DFT results

Ga4 Ir5 Ru1 [P4/mmm, no. 123] by r²SCAN → second-order elastic constant C11 474 GPa, second-order elastic constant C12 115 GPa, second-order elastic constant C13 217 GPa, second-order elastic constant C33 311 GPa, second-order elastic constant C44 99.4 GPa, second-order elastic constant C66 102 GPa
C14H14AgN5O3 [P2/c, no. 13], V_Ag migration, ion charge: 1, path: the easiest by HSE06 on a learned potential's paths → migration energy 1.84 eV
ordered MoS1.5Te0.5 [Pmc21, no. 26] by GLLB-SC → theoretical VBM–CBM gap 1.2 eV
O9 Sc2 Ti4 [Cc, no. 9] by r²SCAN+U → average second-order on-site IFC of Sc atoms 255 N/m, average second-order on-site IFC of Ti atoms 261 N/m, average second-order on-site IFC of O atoms 187 N/m
ordered Mg0.25Cd0.75Te [I-42m, no. 121], Cd-site vacancy (VCd), Wyck. 4d, x/a = 0, y/b = 0.5, z/c = 0.25 by r²SCAN+rVV10 with HSE06 band edges (remark: further charges may be stable) → number of singly occupied orbitals in the +2 charge state 0.00, number of singly occupied orbitals in the 0 charge state 0.00, number of singly occupied orbitals in the -1 charge state 1, number of singly occupied orbitals in the -2 charge state 0.00
YCu4Ge2 [Cmmm] by r²SCAN → R at λ = 450 nm 50 %, R at λ = 550 nm 53 %, R at λ = 633 nm 54 %, R at λ = 650 nm 54 %
ordered In2Se0.5S2.5 [Pmmn, no. 59] by r²SCAN+rVV10 → average volume per atom 24 Å3/atom
LiTaO2 [P63/mmc], Li vacancy, in the growth that favours it most by r²SCAN with HSE06 band edges → defect formation energy of the 0 charge state for EF at the valence band edge 0.80 eV, defect formation energy of the -1 charge state for EF at the valence band edge 0.85 eV
Au2 In1 Mg4 [R-3m, no. 166] by r²SCAN → wavelength at the reflectance minimum 690 nm, dip reflectance 70 %
Al4 Ni1 Pt1 Rh2 [R-3m, no. 166] by GGA-PBEsol → wavenumber of the lowest-lying optical phonon at the Brillouin zone centre (negative if imaginary) 99.18 cm^-1
PrB2O4Cl [P-1], at 300 K by r²SCAN → cubic force at classical thermal amplitudes (% of harmonic) 13, four-phonon share of heat-carrying phonon scattering in per cent 11, percentage of κ_lat carried by phonon coherences 7
Sr2MgBiP [Cmc21] by r²SCAN → refractive index for polarisation parallel to the a-axis 2.972, index of refraction for b-polarized light 2.924, refractive index for light polarized along the c axis 2.856
Br2 La1 S2 Sb1 [P21/c, no. 14], Br-site vacancy (VBr), Wyckoff 4e, x = 0.42, y = 0.12, z = 0.37 by HSE (remark: further charges may be stable) → (+/0) level relative to the valence band maximum 2.35 eV, (+/0) level's depth below the conduction band minimum 0.64 eV, (0/−) level relative to the valence band maximum 2.47 eV, (0/−) level's depth below the conduction band minimum 0.52 eV
Ca1 P2 Sr2 [Ibam, no. 72], Li substituting for Ca (LiCa) by r²SCAN+rVV10 with HSE06 band edges → (+/−) level relative to the valence band maximum 0.44 eV, (+/−) level's depth below the conduction band minimum 1.52 eV
O6 Sc2 Sn1 Zn1 [R3, no. 146], under uniaxial strain of +2% in the [0001] direction by MACE-MPA-0 (machine-learned potential) → average volume per atom 12 Å3/atom
Cd1 La1 O4 Sc1 [Pnma, no. 62] by r²SCAN → theoretical Kane parameter Ep for the transition across the lowest direct bandgap 0.13 eV
Fe2 Nb1 [Fd-3m, no. 227], double counting: fixed, bands: pbesol, kelvin: 300 by PBEsol+DMFT at 300 K with a fixed double counting, paramagnetic → charge gap of the paramagnetic DMFT solution 0.0 eV, effective mass enhancement from dynamical mean-field theory 2.22, Sommerfeld coefficient γ per formula unit from DMFT 29.6 mJ/(mol K²), largest long-lived local moment along one axis in paramagnetic DMFT 0.58 μ_B, largest instantaneous local magnetic moment along one axis from DMFT 1.99 μ_B
Hg2TeI [Ima2] by r²SCAN+rVV10 → average Bader charge of Hg 0.18 e, average Bader charge of Te 0.12 e, average Bader charge of I -0.48 e
Fe1 P1 Sc1 [P21/m, no. 11] by r²SCAN → average volume per atom 14 Å3/atom
Ir4 Ti1 Zn3 [I4/mmm, no. 139] by r²SCAN → lightness in the CIE L*a*b* color space 77, CIELAB a* 0.00, CIELAB yellow-blue coordinate b* -2, C* 2
chalcopyrite AgGaTe2 by HSE → unit cell dimension a 6.381 angstrom, lattice parameter c 12.14 angstrom, ρ_calc 5.817 g/cc, average distance from each atom to its closest neighbor 2.681 angstrom, Ag–neighbour distance averaged over the 4 closest atoms 2.800 angstrom [experimental value: a = 6.301, c = 11.96 Å (chalcopyrite, 298 K), density 6.05 g/cm³ (chalcopyrite, X-ray)]
Ag2 La8 Ni1 [C2/m, no. 12] by r²SCAN → La 5d PDOS per atom integrated over occupied states 2.3, centre of gravity of the occupied La 5d states with respect to the Fermi energy -1.21 eV, La 4f PDOS per atom integrated over occupied states 0.1, centre of gravity of the occupied La 4f states with respect to the Fermi energy -0.93 eV, Ni 3d PDOS per atom integrated over occupied states 8.8, centre of gravity of the occupied Ni 3d states with respect to the Fermi energy -1.82 eV
4H-SiC [P63mc, no. 186], Mg–Mg complex (MgSi–MgSi) by HSE (remark: Mg_Si–Mg_Si(-4) may not be converged; Mg_Si–Mg_Si can rearrange into a lower defect) → binding energy Eb (EF at the CBM, positive means attraction) -1.96 eV
Br3 Ru1 [P63/mcm, no. 193] by r²SCAN+rVV10 → real part ε1 of the complex permittivity for 633 nm light 8.6, optical dielectric constant (imaginary part, 633 nm) 2.6
SbS2 [C2/m], Sb vacancy, site 4i at 0.12 0 0.41 by r²SCAN+rVV10 with HSE06 band edges → (+/−) level relative to the valence band maximum 0.61 eV, (+/−) level's depth below the conduction band minimum 1.11 eV
BeZn3S4 [P-43m] by GGA-PBEsol → average volume per atom 18 Å3/atom
Au1 Mo1 Pt2 [P4/mmm, no. 123], same cell size and shape as MoPt2Cu by GGA-PBEsol → wavenumber of the lowest-lying optical phonon at the Brillouin zone centre (negative if imaginary) 107.2 cm^-1
Ag1 Ni3 [Pmm2, no. 25] by GGA-PBEsol → average volume per atom 12 Å3/atom
FeNi5Pd12 [Cmmm] by r²SCAN → average Bader charge of Fe 0.83 e, average Bader charge of Ni 0.31 e, average Bader charge of Pd -0.20 e
Ag6 Hf1 Y1 [Pmm2, no. 25] by r²SCAN → second-order elastic constant C11 181 GPa, second-order elastic constant C12 71.2 GPa, second-order elastic constant C13 67.7 GPa, second-order elastic constant C22 137 GPa, second-order elastic constant C23 84.2 GPa, second-order elastic constant C33 165 GPa
Ag2 Br6 K2 Mg1 [C2/m, no. 12] by r²SCAN+rVV10 → me*[010] 0.31 m_0, electron effective mass me* at 10° from a 0.39 m_0, electron effective mass along a direction 10° from the reciprocal axis c* 0.46 m_0
Br6 Ca1 K1 U1 [P-31c, no. 163] by r²SCAN+U → net magnetization 0.10 T